Computed values

| Crystal | Symmetry | Functional | Remark | Result |
|---|---|---|---|---|
| tetragonal AgZn2Ga | #123 | r2SCAN+D4+SOC | - | unit cell volume 61.82 Å³; number of formula units Z 1 |
| wurtzite beryllium oxide | - | MS-B86bl | - | unit cell volume (Z = 2) 28.17 Å³ |
| tetragonal LaZnAl2Sn | #107 | vdW-DF-C09 | - | unit cell volume (10 atoms) 217.6 Å³ |
| Heusler ScPt2Sn | - | MS2 | - | unit cell volume (Z = 4) 278.8 Å³ |
| alpha-quartz silica | - | PBE+D3(BJ) | - | unit cell volume 107.7 Å³; number of formula units Z 3 |
| rhombohedral LaAuSi2 | #166 | AM05 | - | unit cell volume (hexagonal axes) 241.6 Å³; number of formula units Z 3; volume per atom 20.14 Å³ |
| cubic SnSiO4 | #216 | PET-MAD-S 1.6+D3(BJ) (machine-learned potential) | - | unit cell volume 530.6 Å³; number of atoms in the cell 24 |
| hexagonal Sn2GeSi | #187 | r2SCAN meta-GGA | - | unit cell volume 223.4 Å³; number of atoms in the cell 8 |
| wolframite-type InVO4 | P2/c | r2SCAN meta-GGA | - | unit cell volume (12 atoms) 131.8 Å³; volume per atom 10.98 Å³ |
| hexagonal Cu6InSn | #187 | DFT (PBEsol) | - | unit cell volume 109.9 Å³; number of formula units Z 1 |
| tetragonal TlNaCdSnS4 | #82 | vdW-DF-cx | doubtful: it relaxed to a cell whose proportions differ from the given one's by over 8% | unit cell volume 418.0 Å³; number of atoms in the cell 16 |
| rhombohedral LaSc2Pt4Al | #166 | r2SCAN meta-GGA | - | unit cell volume (hexagonal axes) 463.7 Å³; number of atoms in the cell 24 |
| orthorhombic MgCd3Se3Te | #38 | BLYP | - | unit cell volume (16 atoms) 518.9 Å³ |
| tetragonal CaGe2Ir2 | #139 | HSE06 hybrid DFT | - | unit cell volume (Z = 2) 184.3 Å³ |
| monoclinic Nb4ZrSTe9 | #8 | rVV10 | - | unit cell volume 840.6 Å³; number of atoms in the cell 30 |
| rhombohedral MgMo6O12 | #148 | r2SCAN meta-GGA | - | unit cell volume (hexagonal axes) 677.2 Å³; number of atoms in the cell 57 |
| Na2HgGeSe4 | I-42m | PET-OMAD-S (machine-learned potential) | - | unit cell volume 377.9 Å³; number of atoms in the cell 16 |
| monoclinic Ga3AlAs4 | #8 | DFT (PBEsol) | - | unit cell volume (16 atoms) 364.1 Å³ |
| monoclinic Nb2Ni3Pt | #5 | PET-OMat-S (machine-learned potential) | - | unit cell volume 167.9 Å³; number of formula units Z 2; volume per atom 13.99 Å³ |
| monoclinic Li5ErO4 | #13 | r2SCAN meta-GGA | - | unit cell volume 189.4 Å³; number of formula units Z 2 |
| orthorhombic VSnO4 | #65 | AM05 | - | unit cell volume 133.8 Å³; number of atoms in the cell 12; volume per atom 11.15 Å³ |
| rhombohedral CsRbPdH2 | #160 | DFT (PBEsol) | - | unit cell volume (hexagonal axes) 439.2 Å³; number of formula units Z 3; volume per atom 29.28 Å³ |
| rhombohedral MgHgS2 | #166 | DFT-LDA | - | unit cell volume (hexagonal axes, 12 atoms) 274.9 Å³ |
| orthorhombic Zr4AgN2 | #63 | r2SCAN meta-GGA | - | unit cell volume 449.7 Å³; number of atoms in the cell 28; volume per atom 16.06 Å³ |